{"compound": "barium copper scandium oxide Ba3Cu3Sc4O12", "space_group": "#140", "system": "T = 300 K", "method": "DFT-r2SCAN", "phonon frequency below which 50% of the heat is carried for a grain size of 100 nm [cm-1]": 75, "phonon frequency below which 90% of the heat is carried for a grain size of 100 nm [cm-1]": 336}
{"compound": "magnesium mercury sulfide MgHg2S3", "space_group": "#44", "system": "T = 300 K", "method": "r2SCAN+rVV10", "phonon frequency below which 50% of the heat is carried for a grain size of 100 nm [cm-1]": 88, "phonon frequency below which 90% of the heat is carried for a grain size of 100 nm [cm-1]": 167}
{"compound": "barium zinc oxide BaZnO2", "space_group": "#63", "system": "T = 600 K", "method": "DFT-r2SCAN", "phonon frequency below which 50% of the heat is carried for a grain size of 100 nm [cm-1]": 68, "phonon frequency below which 90% of the heat is carried for a grain size of 100 nm [cm-1]": 267}
{"compound": "CuGaSeTe", "space_group": "#24", "system": "T = 300 K", "method": "r2SCAN+rVV10", "phonon frequency below which 50% of the heat is carried for a grain size of 100 nm [cm-1]": 47, "phonon frequency below which 90% of the heat is carried for a grain size of 100 nm [cm-1]": 95}
{"compound": "gadolinium ruthenium oxide Gd5Ru2O12", "space_group": "#12", "system": "T = 600 K", "method": "DFT-r2SCAN", "phonon frequency below which 50% of the heat is carried for a grain size of 100 nm [cm-1]": 74, "phonon frequency below which 90% of the heat is carried for a grain size of 100 nm [cm-1]": 273}
{"compound": "strontium gallium oxide Sr2Ga2O5", "space_group": "#61", "system": "T = 600 K", "method": "DFT-r2SCAN", "phonon frequency below which 50% of the heat is carried for a grain size of 100 nm [cm-1]": 46, "phonon frequency below which 90% of the heat is carried for a grain size of 100 nm [cm-1]": 181}
{"compound": "barium lanthanum manganese selenide BaLa2MnSe5", "space_group": "#140", "system": "T = 600 K", "method": "r2SCAN+rVV10", "phonon frequency below which 50% of the heat is carried for a grain size of 100 nm [cm-1]": 36, "phonon frequency below which 90% of the heat is carried for a grain size of 100 nm [cm-1]": 130}
{"compound": "gold chromium fluoride AuCrF6", "space_group": "#148", "system": "T = 600 K", "method": "r2SCAN+U", "phonon frequency below which 50% of the heat is carried for a grain size of 100 nm [cm-1]": 55, "phonon frequency below which 90% of the heat is carried for a grain size of 100 nm [cm-1]": 121}
{"compound": "CaZn(CO3)2", "space_group": "R-3", "system": "at 300 K", "method": "DFT-r2SCAN", "phonon frequency below which 50% of the heat is carried for a grain size of 100 nm [cm-1]": 90, "phonon frequency below which 90% of the heat is carried for a grain size of 100 nm [cm-1]": 210}
{"compound": "titanium nickel aluminum antimonide Ti2Ni2AlSb", "space_group": "#122", "system": "T = 300 K", "method": "DFT-r2SCAN", "phonon frequency below which 50% of the heat is carried for a grain size of 100 nm [cm-1]": 91, "phonon frequency below which 90% of the heat is carried for a grain size of 100 nm [cm-1]": 205}
{"compound": "sodium gold oxide Na3AuO2", "space_group": "#136", "system": "T = 300 K", "method": "DFT-r2SCAN", "phonon frequency below which 50% of the heat is carried for a grain size of 100 nm [cm-1]": 49, "phonon frequency below which 90% of the heat is carried for a grain size of 100 nm [cm-1]": 240}
{"compound": "CsZnBP2O8", "space_group": "P-1", "system": "at 300 K", "method": "DFT-r2SCAN", "phonon frequency below which 50% of the heat is carried for a grain size of 100 nm [cm-1]": 52, "phonon frequency below which 90% of the heat is carried for a grain size of 100 nm [cm-1]": 589}
{"compound": "manganese scandium hafnium sulfide MnSc2HfS6", "space_group": "#146", "system": "T = 600 K", "method": "DFT-r2SCAN", "phonon frequency below which 50% of the heat is carried for a grain size of 100 nm [cm-1]": 51, "phonon frequency below which 90% of the heat is carried for a grain size of 100 nm [cm-1]": 197}
{"compound": "manganese chromium oxide Mn5CrO12", "space_group": "#12", "system": "T = 300 K", "method": "r2SCAN+U+rVV10", "phonon frequency below which 50% of the heat is carried for a grain size of 100 nm [cm-1]": 173, "phonon frequency below which 90% of the heat is carried for a grain size of 100 nm [cm-1]": 344}
{"compound": "gallium aluminum antimonide Ga2AlSb3", "space_group": "#119", "system": "T = 600 K", "method": "r2SCAN+rVV10", "phonon frequency below which 50% of the heat is carried for a grain size of 100 nm [cm-1]": 55, "phonon frequency below which 90% of the heat is carried for a grain size of 100 nm [cm-1]": 109}
{"compound": "zinc phosphide ZnP3", "space_group": "#59", "system": "T = 600 K", "method": "DFT-r2SCAN", "phonon frequency below which 50% of the heat is carried for a grain size of 100 nm [cm-1]": 80, "phonon frequency below which 90% of the heat is carried for a grain size of 100 nm [cm-1]": 178}
{"compound": "silver palladium fluoride AgPdF3", "space_group": "#11", "system": "T = 300 K", "method": "DFT-r2SCAN", "phonon frequency below which 50% of the heat is carried for a grain size of 100 nm [cm-1]": 57, "phonon frequency below which 90% of the heat is carried for a grain size of 100 nm [cm-1]": 383}
{"compound": "Cl2Cu3O4Sr2", "space_group": "#139", "system": "T = 300 K", "method": "DFT-r2SCAN", "phonon frequency below which 50% of the heat is carried for a grain size of 100 nm [cm-1]": 73, "phonon frequency below which 90% of the heat is carried for a grain size of 100 nm [cm-1]": 294}
{"compound": "strontium magnesium molybdenum nitride SrMg2MoN4", "space_group": "#31", "system": "T = 300 K", "method": "DFT-r2SCAN", "phonon frequency below which 50% of the heat is carried for a grain size of 100 nm [cm-1]": 76, "phonon frequency below which 90% of the heat is carried for a grain size of 100 nm [cm-1]": 249}
{"compound": "silver gallium aluminum sulfide Ag2GaAlS4", "space_group": "#82", "system": "T = 300 K", "method": "DFT-r2SCAN", "phonon frequency below which 50% of the heat is carried for a grain size of 100 nm [cm-1]": 39, "phonon frequency below which 90% of the heat is carried for a grain size of 100 nm [cm-1]": 128}
{"compound": "mackinawite (FeS)", "space_group": "P4/nmm", "system": "at 600 K", "method": "r2SCAN+rVV10", "phonon frequency below which 50% of the heat is carried for a grain size of 100 nm [cm-1]": 65, "phonon frequency below which 90% of the heat is carried for a grain size of 100 nm [cm-1]": 145}
{"compound": "BiNSr4Te", "space_group": "#107", "system": "T = 300 K", "method": "r2SCAN+rVV10", "phonon frequency below which 50% of the heat is carried for a grain size of 100 nm [cm-1]": 52, "phonon frequency below which 90% of the heat is carried for a grain size of 100 nm [cm-1]": 326}
{"compound": "GaTeCl", "space_group": "Pnnm", "system": "at 300 K", "method": "r2SCAN+rVV10", "phonon frequency below which 50% of the heat is carried for a grain size of 100 nm [cm-1]": 45, "phonon frequency below which 90% of the heat is carried for a grain size of 100 nm [cm-1]": 101}
{"compound": "potassium lithium iron oxide K2Li3FeO4", "space_group": "#14", "system": "T = 300 K", "method": "r2SCAN+U", "phonon frequency below which 50% of the heat is carried for a grain size of 100 nm [cm-1]": 63, "phonon frequency below which 90% of the heat is carried for a grain size of 100 nm [cm-1]": 157}
{"compound": "potassium zirconium oxide K2ZrO3", "space_group": "#62", "system": "T = 300 K", "method": "DFT-r2SCAN", "phonon frequency below which 50% of the heat is carried for a grain size of 100 nm [cm-1]": 132, "phonon frequency below which 90% of the heat is carried for a grain size of 100 nm [cm-1]": 481}
{"compound": "Ca2Mo3O8", "space_group": "P-1", "system": "at 600 K", "method": "r2SCAN+U", "phonon frequency below which 50% of the heat is carried for a grain size of 100 nm [cm-1]": 82, "phonon frequency below which 90% of the heat is carried for a grain size of 100 nm [cm-1]": 236}
{"compound": "BaSi(BO3)2", "space_group": "R-3", "system": "at 300 K", "method": "DFT-r2SCAN", "phonon frequency below which 50% of the heat is carried for a grain size of 100 nm [cm-1]": 179, "phonon frequency below which 90% of the heat is carried for a grain size of 100 nm [cm-1]": 445}
{"compound": "sodium magnesium chloride Na2MgCl4", "space_group": "#55", "system": "T = 300 K", "method": "DFT-r2SCAN", "phonon frequency below which 50% of the heat is carried for a grain size of 100 nm [cm-1]": 68, "phonon frequency below which 90% of the heat is carried for a grain size of 100 nm [cm-1]": 198}
{"compound": "half-Heusler BiLuNi", "system": "T = 300 K", "method": "DFT-r2SCAN", "phonon frequency below which 50% of the heat is carried for a grain size of 100 nm [cm-1]": 75, "phonon frequency below which 90% of the heat is carried for a grain size of 100 nm [cm-1]": 120}
{"compound": "strontium calcium selenide Sr3CaSe4", "space_group": "#65", "system": "T = 600 K", "method": "r2SCAN+rVV10", "phonon frequency below which 50% of the heat is carried for a grain size of 100 nm [cm-1]": 73, "phonon frequency below which 90% of the heat is carried for a grain size of 100 nm [cm-1]": 120}
{"compound": "GaS2", "space_group": "P-1", "system": "at 300 K", "method": "r2SCAN+rVV10", "phonon frequency below which 50% of the heat is carried for a grain size of 100 nm [cm-1]": 64, "phonon frequency below which 90% of the heat is carried for a grain size of 100 nm [cm-1]": 147}
{"compound": "BrLuS", "space_group": "#59", "system": "T = 300 K", "method": "r2SCAN+rVV10", "phonon frequency below which 50% of the heat is carried for a grain size of 100 nm [cm-1]": 57, "phonon frequency below which 90% of the heat is carried for a grain size of 100 nm [cm-1]": 176}